Calculated properties

When LiMnV(PO4)3 (P-1, no. 2) is calculated with r2SCAN+U, the field gradient Vzz (Li) is 0.143 ×10²¹ V/m², the field gradient's asymmetry (Li) is 0.86, the quadrupole coupling size (Li) is 0.138 MHz, the highest NQR line (Li) is 0.077 MHz, the field gradient Vzz (Mn) is -5.89 ×10²¹ V/m² and the field gradient's asymmetry (Mn) is 0.17.
When the (100) surface of Cd6S5Te (C2) (18.9 Å film) is calculated with Stillinger-Weber (force field), the surface energy is 0.9 J/m².
When AuS (C2/m, no. 12) is calculated with r2SCAN+rVV10, the mean phonon frequency (Au) is 95 cm-1 and the mean phonon frequency (S) is 295 cm-1.
We ran r2SCAN on RhPd2In3 (P4/mmm, no. 123) and found that its electrons per atom (filled shells, Rh 4d) is 8.5, its band centre from the Fermi level (filled shells, Rh 4d) is -2.52 eV, its electrons per atom (filled shells, Pd 4d) is 9.4, its band centre from the Fermi level (filled shells, Pd 4d) is -3.39 eV, its electrons per atom (filled shells, In 5s) is 1.0 and its band centre from the Fermi level (filled shells, In 5s) is -6.94 eV.
We ran r2SCAN+U on Sr3Fe2GeO9 (P-3m1, no. 164) and found that its unscreened plasma energy of free electrons is 1.79 eV, its least unscreened plasma energy over polarisations is 1.71 eV, its sunlight absorbed by an opaque piece is 71 %, its daylight through a 10 nm film is 74 %, its width of hyperbolic range is 0.00 eV and its mean interband ε2 from 800 to 2500 nm is 8.3.
When Ce substituting for V in VPd3 (Pm-3m) (1 in 8) is calculated with HSE06, the density of states within about 0.4 eV of the Fermi level is 0.434 states/eV per atom, the spin polarisation near the Fermi level is 20.70 %, the net spin moment of the cell is 13.65 μB and the largest spin moment on one atom is 2.075 μB.
When P63/mmc NbSe2(0001) on F-43m InP(110) is calculated with r2SCAN+rVV10, the shortest distance across is 2.40 Å and the interface dipole is 0.790 eV.
When RuAl2 (I4/mmm) (+2.25% uniaxial strain along [001]) is calculated with AM05+SOC, the energy relative to the unstrained cell is 4.470 meV/atom and the uniaxial stress, positive in tension is 4.568 GPa.
We ran HSE06 on YbUO4 (R-3m) and found that its calculated least direct gap is 2.10 eV.
When Ba2Au4GaSn3 (P-4m2) is calculated with r2SCAN, the permittivity at 633 nm (ε1) is -4.9 and the permittivity at 633 nm (ε2) is 17.
We ran HISS on the TaWCN (11-20) surface (P-6m2, no. 187) (film 4.4 angstroms in thickness) and found that its density of states within about 0.2 eV of the Fermi level is 0.545 states/eV per atom.
We ran MACE-MPA-0 (machine-learned potential) on MoFe3Si2 (P4/mmm, no. 123) and found that its lowest optical phonon at the zone centre (negative if imaginary) is 97.70 cm⁻¹.
We ran PBEsol on NbW4Mo2 (Cm, no. 8) (under biaxial strain of +3% in the (001) plane) and found that its density of states within about 0.2 eV of the Fermi level is 0.428 states/eV per atom, its energy relative to the unstrained cell is 40.65 meV/atom and its mean in-plane stress, positive in tension is 13.37 GPa.
When La6PtP2Se3 (C2/m, no. 12) is calculated with r2SCAN+rVV10, the plasma frequency is 2.19 eV, the rms Fermi velocity is 3.16 ×10⁵ m/s, the resistivity times mean free path is 35.9 ×10⁻¹⁶ Ω m², the lowest plasma frequency is 1.61 eV, the highest plasma frequency is 2.50 eV and the resistivity times mean free path along best axis is 28.9 ×10⁻¹⁶ Ω m².
When RuZn2Ga (P21/m) is calculated with r2SCAN, the calculated band gap is 0.0 eV.
When KPuI4 (Cmc21) is calculated with r2SCAN+U, the energy above hull is 60 meV/atom and the density is 4.40 g/cm³.
When BaSrAl4S8 (C222, no. 21) (under biaxial strain of +2% in the (100) plane) is calculated with TPSSh, the calculated smallest direct gap is 4.865 eV.
We ran r2SCAN on Ca2FeAgN (P4/mmm) and found that its electrons per atom (filled shells, Fe 3d) is 6.6, its band centre from the Fermi level (filled shells, Fe 3d) is -2.68 eV, its electrons per atom (filled shells, Ag 4d) is 9.9, its band centre from the Fermi level (filled shells, Ag 4d) is -5.20 eV, its electrons per atom (filled shells, N 2p) is 4.6 and its band centre from the Fermi level (filled shells, N 2p) is -4.03 eV.
We ran PET-OMAD-S (machine-learned potential) on Nb2Al (I4/mmm, no. 139) (in the Nb2In lattice) and found that its shear modulus (Hill average) is 39.93 GPa, its Young's modulus (Hill average) is 105.2 GPa, its elastic constant C11 is 139.2 GPa, its elastic constant C12 is 103.8 GPa, its elastic constant C13 is 61.55 GPa and its elastic constant C33 is 138.5 GPa.
When HfSbH (P-6m2) is calculated with r2SCAN, the volume is 16 Å³ per atom.
When a hexagonal La(0001)/tetragonal CuInTe2(103) stack is calculated with r2SCAN+rVV10 (remark: this method failed a lab check: work of separation), the work of separation is 2.14 J/m².
We ran r2SCAN on SrMg4Pd (Pmma, no. 51) and found that its interband ε2 (0.5 eV) is 99, its interband ε2 (0.75 eV) is 60, its interband ε2 (1 eV) is 29, its interband ε2 (1.25 eV) is 17, its interband ε2 (1.5 eV) is 11 and its interband ε2 (2 eV) is 12.
When GaMoO3 (C2/c, no. 15) is calculated with r2SCAN+U, the highest phonon frequency is 816 cm-1, the highest longitudinal phonon frequency at gamma is 803 cm-1, the mean phonon frequency is 374 cm-1, the Debye temperature of the mean phonon frequency is 717 K, the widest phonon gap is 31 cm-1 and the zero point energy is 69.5 meV/atom.
We ran r2SCAN on perovskite RbCaH3 and found that its static dielectric constant is 10.
We ran r2SCAN+rVV10 on Cs3RbBr4 (Cmmm, no. 65) and found that its electrons per atom (filled shells, Cs 5p) is 6.0, its band centre from the valence band top (filled shells, Cs 5p) is -6.24 eV, its electrons per atom (filled shells, Rb 4p) is 6.0, its band centre from the valence band top (filled shells, Rb 4p) is -8.83 eV, its electrons per atom (filled shells, Br 4p) is 5.8 and its band centre from the valence band top (filled shells, Br 4p) is -0.31 eV.
We ran r2SCAN+U on FrCrF5 (Pnma) and found that its mean Bader charge (Fr) is 0.98 e, its mean Bader charge (Cr) is 2.32 e and its mean Bader charge (F) is -0.66 e.
We ran PBEsol on LaAg4Cd7 (I41/a) and found that its density is 9.12 g/cm³, its energy above competing phases is 22 meV/atom and its states at Fermi level is 0.48 per eV per atom.
When SrCoIrP2 (I-4m2, no. 119) is calculated with r2SCAN, the absorption of a small sphere in water (400 to 700 nm) is 20 μm²/μm³ and the absorption of a small sphere in water (700 to 1350 nm) is 8.4 μm²/μm³.
We ran r2SCAN on TaN (I41md) and found that its electron Frohlich coupling is 0.071, its electron polaron binding is 4.8 meV, its electron polaron mass is 0.50 m_e, its hole Frohlich coupling is 0.041, its hole polaron binding is 2.8 meV and its hole polaron mass is 0.21 m_e.
When CaFeF4 (C2/c) is calculated with r2SCAN+U, the rms displacement along one axis at 0 K (Ca) is 0.047 Å, the rms displacement along one axis at 0 K (Fe) is 0.045 Å and the rms displacement along one axis at 0 K (F) is 0.064 Å.
We ran r2SCAN on NaCl-type CeS and found that its states at the Fermi level is 0.85 per eV per atom.
When Rb2Sc2As2O (I4/mmm, no. 139) is calculated with r2SCAN+rVV10, the bulk modulus is 41 GPa.